formula, symmetry, method, long-wavelength refractive index, ion-clamped dielectric constant, refractive index at 589 nm, static electronic birefringence, birefringence at a wavelength of 589 nm, photon energy at which the direct absorption coefficient reaches 1 μm⁻¹ [eV]
C12H17ClN3O6, No. 43, r2SCAN+rVV10 shifted to the HSE06 gap, 1.73, 2.99, 2.02, 0.140, 0.446, 2.14